When TcCoAl in I4mm, No. 107 is calculated with r2SCAN, the enthalpy of formation is -0.2 eV per atom.
We ran r2SCAN on LiBaGaO3 in Cmcm and found that its enthalpy of formation is -2.4 eV per atom.
When TaTiCN in Pmn21, No. 31 is calculated with revTPSS (remark: doubtful: it includes the strain energy of another functional's geometry), the enthalpy of formation is -1.1 eV per atom.
We ran PET-OMat-S (machine-learned potential) on TiTa2CoAl8 in Pmm2, No. 25 and found that its enthalpy of formation is -0.3 eV per atom.
We ran r2SCAN on TaRhCu in Cmcm, No. 63 and found that its enthalpy of formation is -0.3 eV per atom.
When Ba2IrH5 in P4/nmm, No. 129 is calculated with r2SCAN, the enthalpy of formation is -0.7 eV per atom.
We ran HSE06 on In3PSb2 in P-3m1, No. 164 (remark: doubtful: it includes the strain energy of another functional's geometry) and found that its enthalpy of formation is 0.0 eV per atom.
When Ag2MgGeS4 in I-42m is calculated with HSE06, the enthalpy of formation is -0.5 eV per atom.
We ran r2SCAN on CaPtRhO6 in P-31c, No. 163 and found that its enthalpy of formation is -1.2 eV per atom.
We ran LDA on Sc2SeSTe in Cm (remark: doubtful: it includes the strain energy of another functional's geometry) and found that its enthalpy of formation is -1.7 eV per atom.
When LaMoGeN in P4/nmm, No. 129 is calculated with TM, the enthalpy of formation is -0.8 eV per atom.
When Cu3Si in P63/mmc, No. 194 is calculated with r2SCAN, the enthalpy of formation is -0.1 eV per atom. Measurements on Cu3Si (phase not stated) find a formation enthalpy of -13.6 kJ/mol.